Simulation summary

monoclinic Sr3CeTh2As6 (#12) by r2SCAN+rVV10 → calculated electronic band gap 0.7 eV
orthorhombic Sc4MgIn3 (#51) by r2SCAN+rVV10 → net magnetic moment μ 0.0 Bohr magnetons per atom